Q: What does PET-OMat-S (machine-learned potential) give for Fe2O3 (iron(III) oxide) (R-3c)?
A: The cell volume V (hexagonal axes) is 318.8 Å³, the number of atoms in the cell is 30 and the volume per atom is 10.63 Å³.

Q: What does r2SCAN+D3(BJ) give for AsBa3Br3 (Pm-3m)?
A: The cell volume is 285.3 Å³ and the number of atoms in the cell is 7.

Q: What does MACE-MPA-0 (machine-learned potential) give for AlGa3La4 (Cm)?
A: The volume of the conventional unit cell (16 atoms) is 452.3 Å³.

Q: What does r2SCAN+D3(BJ)-ATM give for Sr2SiO4 (strontium orthosilicate) (Fddd)?
A: The cell volume is 838.0 Å³ and the number of formula units Z is 8.

Q: What does DFT-PBEsol give for AgIn4Ni2 (R-3m)?
A: The unit cell volume (hexagonal axes) is 408.7 Å³ and the number of atoms in the cell is 21.

Task: estimate the BEEF-vdW result for Hg5PbS4Se2 (P3m1).
Answer: conventional cell volume 367.0 Å³, number of atoms in the cell 12 and volume per atom 30.58 Å³

Q: What does DFT-r2SCAN give for Zr2CuAl5 (I4/mmm)?
A: The unit cell volume is 265.4 Å³ and the number of atoms in the cell is 16.

Task: estimate the SevenNet-l3i5 (machine-learned potential) result for CHfNW (P4/mmm).
Answer: unit cell volume (4 atoms) 45.63 Å³